Computed values

r²SCAN+rVV10 predicts that Ag1 As1 Sr2 (space group Fm-3m, No. 225) has an E<sub>f</sub> of -0.8 eV per atom.
DFT-r2SCAN gives Ag1 Mn31 N32 (space group I4/mmm, No. 139) an E<sub>f</sub> of -0.5 eV per atom.
r²SCAN+U predicts that Mn1 O4 Sc2 (space group Fd-3m, No. 227) has an E<sub>f</sub> of -3.4 eV per atom.
DFT (LDA) predicts that La1 N1 Ni1 Sn1 (space group P4/nmm, No. 129) (remark: doubtful: it includes the strain energy of another functional's geometry) has an E<sub>f</sub> of -0.8 eV per atom.
DFT-r2SCAN gives Al1 Ga1 La2 (space group P4/mmm, No. 123) an E<sub>f</sub> of -0.5 eV per atom.
r²SCAN+U+rVV10 predicts that F8 Hg2 Ni1 (space group C2/m, No. 12) has an E<sub>f</sub> of -1.6 eV per atom.
r²SCAN+rVV10 gives Ac3 I1 S8 Si2 (space group C2/c, No. 15) an E<sub>f</sub> of -1.9 eV per atom.
DFT-r2SCAN gives Bi2 O8 Ta1 Y1 (space group Immm, No. 71) an E<sub>f</sub> of -2.2 eV per atom.
DFT-PBEsol predicts that Ca2Cu3Ge (space group P63/mmc) has an E<sub>f</sub> of -0.3 eV per atom.
DFT-r2SCAN predicts that Mo1 O6 Sb2 (space group Aea2, No. 41) (without spin polarization) has an E<sub>f</sub> of -1.7 eV per atom.
rSCAN gives Bi1 Sb1 Tl2 (space group P-4m2, No. 115) (remark: doubtful: it includes the strain energy of another functional's geometry) an E<sub>f</sub> of 0.1 eV per atom.
DFT-PBEsol predicts that Hf4FeCu3 (space group P4/mmm) has an E<sub>f</sub> of -0.2 eV per atom.
r²SCAN+rVV10 predicts that La1 Se3 Zr1 (space group Cmcm, No. 63) has an E<sub>f</sub> of -2.0 eV per atom.
vdW-DF-C09 gives Hf1 Te4 Ti1 (space group P2/m, No. 10) (remark: doubtful: it includes the strain energy of another functional's geometry) an E<sub>f</sub> of -0.8 eV per atom.
MACE-MPA-0 (machine-learned potential) gives Mo4 Ni3 Rh3 (space group P3m1, No. 156) an E<sub>f</sub> of 0.1 eV per atom.
DFT-PBEsol gives dodecacalcium hepta-aluminate (space group I-4, No. 82) an E<sub>f</sub> of -3.1 eV per atom. Experimentally, Ca12Al14O33 (I-43d) has a formation enthalpy of -4617 kcal/mol (298 K).
r²SCAN+rVV10 predicts that Ga4 O8 Ti1 (space group C2/m, No. 12) has an E<sub>f</sub> of -2.4 eV per atom.
DFT-r2SCAN predicts that Ac1 Au4 Sn4 Y3 (space group P-43m, No. 215) has an E<sub>f</sub> of -0.9 eV per atom.
r²SCAN+rVV10 predicts that Cr2 Cu1 N5 P2 (space group Cmc2<sub>1</sub>, No. 36) has an E<sub>f</sub> of -0.4 eV per atom.
DFT-r2SCAN gives FeB-type lanthanum monosilicide an E<sub>f</sub> of -0.8 eV per atom. In experiments on LaSi (Pnma), the formation enthalpy is -130 kJ/mol (298 K).
SevenNet-l3i5 (machine-learned potential) predicts that Ni2 Sc3 Si4 (space group C2/m, No. 12) has an E<sub>f</sub> of -0.8 eV per atom.
rev-vdW-DF2 gives rock-salt europium(II) oxide an E<sub>f</sub> of -3.0 eV per atom. In the lab, it shows a formation enthalpy of -592 kJ/mol, or -3.068 eV/atom (298 K).
DFT-r2SCAN gives Y2Ga2Te (space group R-3m) an E<sub>f</sub> of -1.2 eV per atom.
DFT-r2SCAN predicts that F2 I1 K1 Pb1 (space group Cmcm, No. 63) has an E<sub>f</sub> of -2.2 eV per atom.